Simulation summary

GeSi3O8 (#5)
functional: MACE-MPA-0+D3(BJ) (machine-learned potential)
unit cell volume: 342.0 Å³
number of formula units Z: 2

AuCu3Sc4 (#229)
functional: DFT-PBEsol
unit cell volume (Z = 2): 274.7 Å³

AuCu3-type Sn3Y
functional: DFT-r2SCAN
unit cell volume: 103.6 Å³
number of atoms in the cell: 4

PdSbTe (#198)
functional: r2SCAN+rVV10
unit cell volume: 284.5 Å³
number of formula units Z: 4

GeSi2O6 (#21)
functional: DFT-PBEsol
unit cell volume: 267.6 Å³
number of formula units Z: 2

Co2FeGe (#225)
functional: DFT-PBEsol
unit cell volume (16 atoms): 180.0 Å³
volume per atom: 11.25 Å³

Hg2Pb4Se5Te (#164)
functional: PET-OMat-S (machine-learned potential)
unit cell volume: 347.9 Å³
number of atoms in the cell: 12
volume per atom: 28.99 Å³

Zr2CAs (#166)
functional: DFT-r2SCAN
unit cell volume (hexagonal axes): 197.4 Å³
number of formula units Z: 3
volume per atom: 16.45 Å³

NbTaRu2Ba4O12 (#139)
functional: DFT-PBEsol
unit cell volume: 523.6 Å³
number of atoms in the cell: 40

Ga3Ti4Y4Ge (#107)
functional: DFT-PBEsol
unit cell volume: 498.9 Å³
number of formula units Z: 2
volume per atom: 20.79 Å³

SrS6 (#15)
functional: OFR2
unit cell volume (28 atoms): 701.8 Å³

InGa2AlSe6 (R3)
functional: revPBE+D3(BJ)
unit cell volume (hexagonal axes): 658.3 Å³
number of formula units Z: 3

Al2PN (#115)
functional: DFT-PBE
unit cell volume (Z = 1): 60.30 Å³

ZnIn2Te4 (I-4)
functional: r2SCAN0
unit cell volume (Z = 2): 475.3 Å³

ZnTe (#160)
functional: bond-order (force field)
unit cell volume (hexagonal axes, Z = 3): 164.3 Å³

SnZrPb2O6 (#123)
functional: MACE-MPA-0 (machine-learned potential)
unit cell volume (10 atoms): 144.3 Å³
volume per atom: 14.43 Å³

Zn2GeN2 (#8)
functional: DFT-r2SCAN
unit cell volume: 1934 Å³
number of atoms in the cell: 160
volume per atom: 12.09 Å³

AlScSe3 (#12)
functional: DFT-r2SCAN
unit cell volume: 489.8 Å³
number of formula units Z: 4

fcc Co
functional: vdW-DF-cx
unit cell volume (4 atoms): 42.08 Å³

InScB2Sb4 (I-42m)
functional: DFT-r2SCAN
unit cell volume (16 atoms): 394.9 Å³
volume per atom: 24.68 Å³

In2NiTe4 (#5)
functional: DFT-PBEsol
unit cell volume: 422.8 Å³
number of atoms in the cell: 14

pyrochlore Ti2Y2O7
functional: DFT-HSE06
unit cell volume (Z = 8): 1019 Å³
volume per atom: 11.58 Å³

Nb4Ru5Ir (P-1)
functional: DFT-r2SCAN
unit cell volume: 154.4 Å³
number of atoms in the cell: 10

CaGa2Sn (P4/mmm)
functional: DFT-r2SCAN
unit cell volume: 88.68 Å³
number of atoms in the cell: 4
volume per atom: 22.17 Å³